DFT results

Formula, Space group, Method, Remark, Result
triclinic Ag12Al12TeSe12S11, "P1, triclinic", r2SCANh, -, unit cell volume (Z = 1) 1111 Å³; volume per atom 23.15 Å³
orthorhombic ZnSiAsP, "I212121, orthorhombic", r²SCAN, -, unit cell volume (16 atoms) 322.2 Å³; volume per atom 20.14 Å³
rhombohedral sodium indate (NaInO2), "R-3m, rhombohedral", MACE-MPA-0+D3(BJ) (machine-learned potential), -, "unit cell volume (hexagonal axes, Z = 3) 185.6 Å³"
monoclinic MgPbCdSnTe4, "P2/m, monoclinic", PBEsol, -, unit cell volume 235.4 Å³; number of atoms in the cell 8
monoclinic Ba2AlTe4, "P21/m, monoclinic", rev-vdW-DF2, -, unit cell volume 520.0 Å³; number of atoms in the cell 14
orthorhombic CuAl, "Pmma, orthorhombic", EAM (force field), doubtful: it relaxed to a cell whose proportions differ from the given one's by over 8%, unit cell volume 58.13 Å³; number of formula units Z 2
In16SnSe8S15, Cm, HSEsol, -, unit cell volume (Z = 2) 2394 Å³; volume per atom 29.93 Å³
cubic AuCaSb, "F-43m, cubic", HSE06, -, unit cell volume (12 atoms) 310.3 Å³
NiAs-type PtSn, "P63/mmc, hexagonal", r²SCAN, -, unit cell volume 81.20 Å³; number of atoms in the cell 4
rhombohedral Ga2Al2BN5, "R3m, rhombohedral", PBEsol, -, "unit cell volume (hexagonal axes, Z = 3) 298.4 Å³; volume per atom 9.947 Å³"
cubic molybdenum (Mo), "Im-3m, cubic", SevenNet-0 (machine-learned potential), -, unit cell volume (2 atoms) 31.78 Å³
monoclinic PbCu2O2, "C2/c, monoclinic", r2SCANh, -, unit cell volume 301.2 Å³; number of formula units Z 4